formula, space group, method, result
Mg3Zn7Te10, P-4m2, PBEsol, volumetric mass density 5.09 g/cm³
InGa2Al2Sb5, R3m, r2SCAN+rVV10, formation enthalpy -0.2 eV/atom
RaRh2Si2, I4/mmm, r2SCAN, formation enthalpy -0.9 eV/atom
Li3Sc2S4Cl, R-3m, r2SCAN, K0 54 GPa